Calculated properties

Within DFT (r2SCAN), orthorhombic SrPbGeO4 (P212121, #19) is found to have a density ρ of 6.54 g/cm^3, an energy relative to competing phases of -17 meV per atom and a cohesion energy of 5.01 eV atom⁻¹.